We ran r²SCAN on C4Hf4Zr [C2/m, no. 12] and found that its cell volume V is 252.9 Å³ and its number of atoms in the cell is 18.
We ran r²SCAN on Al3GaN3P [Cm] and found that its unit cell volume is 204.6 Å³ and its number of formula units Z is 2.
When CaHfN2 [R-3m] is calculated with MS0, the volume of the conventional unit cell (hexagonal axes, 12 atoms) is 155.7 Å³ and the volume per atom is 12.98 Å³.
We ran rVV10 on C4H12Cl6O4Ta2 [P-1] and found that its unit cell volume is 372.8 Å³ and its number of atoms in the cell is 28.
When rutile-type cobaltous fluoride is calculated with PBE+D3 (remark: D3 may have made this false), the unit cell volume (Z = 2) is 70.80 Å³ and the volume per atom is 11.80 Å³.
We ran r2SCAN+U on CuF6K2Mn [P4/mbm, no. 127] and found that its unit cell volume (20 atoms) is 279.4 Å³.
When NaLiHgSiSe4 [I-4] is calculated with HISS, the unit-cell volume is 412.5 Å³, the number of atoms in the cell is 16 and the volume per atom is 25.78 Å³.
We ran r²SCAN on Co5LiS8 [F-43m, no. 216] and found that its volume of the unit cell is 859.0 Å³ and its number of formula units Z is 4.